Crystal & Symmetry & Theory & Result \\
\hline
orthorhombic CdSiAs2 (cadmium silicon arsenide) & Fdd2 & PBEsol & unit cell volume 760.2 Å³; number of formula units Z 8 \\
orthorhombic Li3AgRe4O8F16 & Pmm2 & r2SCAN+rVV10 & conventional cell volume (32 atoms) 413.8 Å³ \\
AuNiAl2 & P3m1 & PBEsol & volume of the conventional unit cell (Z = 1) 58.61 Å³ \\
MgZnO2 & P3m1 & PBE & volume of the unit cell 49.11 Å³; number of atoms in the cell 4 \\
monoclinic Tc2ZnSi3 & C2 & r2SCAN & volume of the unit cell 155.4 Å³; number of formula units Z 2 \\
monoclinic Y2Cr2CoAl & C2/m & PET-OMat-S (machine-learned potential) & conventional cell volume (Z = 2) 215.0 Å³ \\
Ta2NbCN2 & Amm2 & r2SCAN & cell volume V (Z = 2) 139.5 Å³ \\
3R-WS2 & R3m & rev-vdW-DF2 & volume of the conventional unit cell (hexagonal axes) 161.7 Å³; number of formula units Z 3 \\
hexagonal NaNbSe2 & P63/mmc & r2SCAN & unit cell volume 163.4 Å³; number of atoms in the cell 8 \\
C8H7IO2Ru & P-1 & r2SCAN+rVV10 & conventional cell volume 469.5 Å³; number of atoms in the cell 38 \\
rhombohedral LaGaTe2 & R-3m & r2SCAN+rVV10 & cell volume V (hexagonal axes, 12 atoms) 406.7 Å³ \\
orthorhombic YTi2Ge & Cmcm & PBE & unit-cell volume (16 atoms) 324.8 Å³ \\
rhombohedral SbInF6 & R-3 & PET-MAD-S 1.6+D3(BJ) (machine-learned potential) & volume of the unit cell (hexagonal axes, 24 atoms) 367.1 Å³; volume per atom 15.30 Å³ \\
orthorhombic Bi2O3 (bismuth(III) oxide) & Pbcn & HSE06 & cell volume V (20 atoms) 370.4 Å³ \\
Bi3InO6 & R-3 & r2SCAN & volume of the unit cell (hexagonal axes) 992.4 Å³; number of formula units Z 6; volume per atom 16.54 Å³ \\
tetragonal LaPt5P & P4/mmm & BEEF-vdW & conventional cell volume 125.5 Å³; number of formula units Z 1 \\
MgAl2S4 & Pnma & HSE06 & volume of the unit cell (Z = 4) 536.5 Å³ \\
elpasolite Rb2NaGaF6 & - & HSE06 & cell volume V (40 atoms) 607.2 Å³ \\
rhombohedral CSi9 & R3m & GFN1-xTB (tight binding) & conventional cell volume (hexagonal axes, Z = 3) 593.9 Å³ \\
monoclinic Ge2SiN4 & Cc & r2SCAN & volume of the unit cell 298.8 Å³; number of atoms in the cell 28; volume per atom 10.67 Å³ \\
Cu3In & Pm-3m & HSE06 & volume of the unit cell (4 atoms) 57.16 Å³ \\
tetragonal Hf2WNi & P4/mmm & HSE06 & conventional cell volume 69.10 Å³; number of formula units Z 1; volume per atom 17.28 Å³ \\
trigonal RbMgCrI6 & P312 & r2SCAN & conventional cell volume 383.9 Å³; number of formula units Z 1 \\
CdSe & Fm-3m & PBEsol & volume of the conventional unit cell (Z = 4) 180.2 Å³ \\
tetragonal Ga2AsBi & I-42d & PBEsol & conventional cell volume (Z = 4) 428.4 Å³ \\
orthorhombic CeSi (cerium monosilicide) & Pnma & rev-vdW-DF2 & cell volume V (Z = 4) 184.4 Å³ \\
tetragonal ScIn6Sn & P4/mmm & r2SCAN & conventional cell volume 198.4 Å³; number of formula units Z 1 \\
orthorhombic Ni3PdCu & Cmcm & r2SCAN & cell volume V (20 atoms) 233.1 Å³ \\
Mg2AsI & R3m & PET-OMat-S+D3(BJ) (machine-learned potential) & unit-cell volume (hexagonal axes, 12 atoms) 366.5 Å³ \\
BaZrP2 & R-3m & OFR2 & unit cell volume (hexagonal axes) 291.4 Å³; number of atoms in the cell 12 \\
monoclinic Sr2SnTcO6 & P21/c & HSE06 & conventional cell volume (Z = 2) 254.6 Å³ \\
orthorhombic Ti3VC4 & Cmmm & MACE-MPA-0 (machine-learned potential) & unit cell volume 156.7 Å³; number of formula units Z 2 \\